At the PBEsol level, Mg3BeS2Se2 (R3m) shows a unit cell volume (hexagonal axes) of 527.7 Å³ and a number of formula units Z of 3. According to r2SCAN+rVV10, NaScSe2 (R-3m) has a unit cell volume (hexagonal axes) of 270.7 Å³ and a number of atoms in the cell of 12. At the r2SCAN+rVV10 level, SnIn3I5 (P2_12_12_1) shows a unit cell volume of 1341 Å³ and a number of formula units Z of 4. According to PBE+D4, Sr2K5Sb3 (I4/mmm) has a unit-cell volume of 839.2 Å³ and a number of atoms in the cell of 20. At the PBE level, Sn2Hg2PbS5 (I4/mmm) (remark: doubtful: the cell's symmetry or starting geometry may have kept it from a lower structure) shows a unit cell volume of 482.4 Å³, a number of formula units Z of 2 and a volume per atom of 24.12 Å³. At the PBE level, mu-Fe7W6 shows a unit cell volume (hexagonal axes) of 508.2 Å³ and a number of formula units Z of 3. At the PBE level, Mn6ZrSi6 (P6/mmm) shows a unit-cell volume of 168.3 Å³ and a number of atoms in the cell of 13. At the r2SCAN level, CSi5 (P-6m2) shows a cell volume of 200.1 Å³ and a number of formula units Z of 2.